Simulation summary

In4As3P deformed to −2% strain by VASP (mBJ) → log10 of the phononless hole Auger coefficient -28.10 cm⁶/s, height of the lowest X or L valley 0.852 eV